Simulation summary

LiSiBO4 [I-4] by r2SCAN0 → formation energy per atom -2.8 eV/atom
MgPd4Zn3 [P4/mmm] by r2SCAN+rVV10 (remark: doubtful: it includes the strain energy of another functional's geometry) → formation energy per atom -0.6 eV/atom
TiTe1.476Se0.524 [P-3m1], random alloy by r2SCAN+rVV10 → formation energy per atom -0.9 eV/atom
Fe2Co3Ir7 [Cmmm] by PET-OMat-S (machine-learned potential) → formation energy per atom 0.0 eV/atom
Mg2PdH4 [I4/mmm] by PET-MAD-S 1.6 (machine-learned potential) → formation energy per atom -0.2 eV/atom
RbSnAs [R3m] by WC → formation energy per atom -0.4 eV/atom
Al5PtCo2 [I4/mmm] by optPBE-vdW → formation energy per atom -0.5 eV/atom
Ba2Pt4In3Ga [P-4m2] by PET-OMat-S (machine-learned potential) → formation energy per atom -0.7 eV/atom